Simulation summary

crystal, symmetry, theory, result
rhombohedral Bi2NiPtO6, R3, r2SCAN+U and HSE06, largest longitudinal e 2.63 C/m²; largest longitudinal d 18.9 pC/N; largest shear d 33.4 pC/N; size of hydrostatic d 18.3 pC/N; largest longitudinal g 77.7 mV m/N; largest thickness coupling k2 19.3 %
chalcopyrite MgSnAs2, I-42d, r2SCAN+rVV10 and r2SCAN, largest longitudinal e 0.08 C/m²; largest longitudinal d 1.2 pC/N; largest shear d 2.4 pC/N; size of hydrostatic d 0.0 pC/N; largest longitudinal g 11.7 mV m/N; largest thickness coupling k2 0.1 %
cinnabar-type HgTe, -, r2SCAN+rVV10 and r2SCAN, largest longitudinal e 0.42 C/m²; largest longitudinal d 39.0 pC/N; largest shear d 97.5 pC/N; size of hydrostatic d 0.0 pC/N; largest longitudinal g 112 mV m/N; largest thickness coupling k2 1.6 %
CsAs4F13, I-4, r2SCAN, largest longitudinal e 0.48 C/m²; size of hydrostatic d 0.0 pC/N; largest longitudinal g 373 mV m/N; largest thickness coupling k2 9.6 %; largest shear thickness coupling k2 25.1 %; largest clamped film e31f 0.63 C/m²
orthorhombic CsVO(PO4), P212121, r2SCAN+U and HSE06, largest longitudinal e 0.07 C/m²; largest longitudinal d 1.9 pC/N; largest shear d 4.0 pC/N; size of hydrostatic d 0.0 pC/N; largest longitudinal g 39.5 mV m/N; largest thickness coupling k2 0.2 %
Ba2WMoO8, I-4, r2SCAN, largest longitudinal e 0.01 C/m²; largest longitudinal d 0.2 pC/N; largest shear d 0.5 pC/N; size of hydrostatic d 0.0 pC/N; largest longitudinal g 2.2 mV m/N; largest thickness coupling k2 0.0 %
InAl3As4, P-43m, r2SCAN, largest longitudinal e 0.07 C/m²; largest longitudinal d 0.7 pC/N; largest shear d 1.2 pC/N; size of hydrostatic d 0.0 pC/N; largest longitudinal g 7.0 mV m/N; largest thickness coupling k2 0.0 %
C2H8Cl2MnN4O2, Iba2, r2SCAN+rVV10 and HSE06, largest longitudinal e 0.16 C/m²; largest thickness coupling k2 1.5 %; largest clamped film e31f 0.32 C/m²; largest harvesting figure 1.5 GPa
rhombohedral SrNi3(CO3)4, R32, r2SCAN+U and HSE06, largest longitudinal e 0.48 C/m²; largest longitudinal d 7.7 pC/N; largest shear d 18.2 pC/N; size of hydrostatic d 0.0 pC/N; largest longitudinal g 96.0 mV m/N; largest thickness coupling k2 1.4 %
tetragonal KSb4F13, I-4, r2SCAN, largest longitudinal e 0.34 C/m²; largest longitudinal d 17.1 pC/N; largest shear d 47.6 pC/N; size of hydrostatic d 0.0 pC/N; largest longitudinal g 116 mV m/N; largest thickness coupling k2 2.1 %
Zn2TeS, P-4m2, r2SCAN, largest longitudinal e 0.04 C/m²; largest longitudinal d 0.5 pC/N; largest shear d 1.2 pC/N; size of hydrostatic d 0.0 pC/N; largest longitudinal g 5.8 mV m/N; largest thickness coupling k2 0.0 %